Calculated properties

Formula & Symmetry & Functional & Remark & Result \\
\hline
La3Al & Pm-3m, #221 & LDA & - & unit-cell volume 117.4 Å³; number of formula units Z 1 \\
Ti3Pt & Pm-3n & GGA-PBE & - & volume of the conventional unit cell (Z = 2) 128.2 Å³; volume per atom 16.02 Å³ \\
ZrCuIn & P63/mmc & r²SCAN & - & unit cell volume 109.9 Å³; number of atoms in the cell 6 \\
NiAg4 & I4/mmm & PET-OMat-S (machine-learned potential) & - & unit cell volume 162.8 Å³; number of atoms in the cell 10; volume per atom 16.28 Å³ \\
VMnB3 & Cmcm, #63 & r²SCAN & - & unit-cell volume 160.2 Å³; number of atoms in the cell 20 \\
TaRhP & P-62m & r²SCAN & - & volume of the conventional unit cell (9 atoms) 127.8 Å³; volume per atom 14.20 Å³ \\
AgCoF3 & Cmmm, #65 & r2SCAN+U & - & cell volume 122.7 Å³; number of formula units Z 2 \\
Cd2Pb & Fm-3m, #225 & GGA-PBEsol & - & cell volume V (12 atoms) 335.1 Å³ \\
LuGaSe2 & Pm, #6 & r²SCAN & - & volume of the conventional unit cell (Z = 1) 85.71 Å³ \\
Ru2TiGe & Fm-3m & vdW-DF3-opt2 & - & volume of the conventional unit cell 220.8 Å³; number of formula units Z 4 \\
CaRhBr6 & R-3 & r²SCAN & - & unit cell volume (hexagonal axes) 682.1 Å³; number of atoms in the cell 24 \\
WS3 & P4/ncc, #130 & HSE & doubtful: it relaxed to a cell whose proportions differ from the given one's by over 8% & unit cell volume (Z = 4) 429.5 Å³ \\
RbVCl3 & P63/mmc & r²SCAN & not the ground state & conventional cell volume (10 atoms) 264.8 Å³ \\
Ru3Ni2 & P4/mmm & vdW-DF-cx & - & volume of the unit cell 123.5 Å³; number of formula units Z 2 \\
Ga5AlAs5P & P3m1, #156 & GGA-PBEsol & - & volume of the unit cell 266.9 Å³; number of formula units Z 1; volume per atom 22.24 Å³ \\
CsYZnSe3 & Cmcm, #63 & HSEsol & - & conventional cell volume (Z = 4) 706.6 Å³ \\